First-principles data

compound	symmetry	functional	result
Ta4NbC4	I4/m, tetragonal	DFT (PBEsol)	crystallographic density D_x 13.34 g/cm3; formation energy with respect to competing phases 11 meV per atom; electronic density of states at the Fermi level N(E_F) 0.34 per eV per atom
In2SiO5	Pnma	DFT (r2SCAN)	crystallographic density D_x 5.221 g/cm3; average nearest-neighbor distance 1.789 Å; length of lattice vector a 8.475 Å; b lattice parameter 6.499 Å; c lattice constant 7.801 Å; mean radius of the first coordination shell around the indium site 2.159 Å